B1 Ni1 in Cmcm (at a temperature of 300 K) was studied in DFT-r2SCAN, where its median phonon mean free path for heat conduction equals 38 nm, its median phonon group velocity (heat-carrying modes) equals 3.5 km s⁻¹ and its median phonon scattering time for heat-carrying modes equals 10 ps.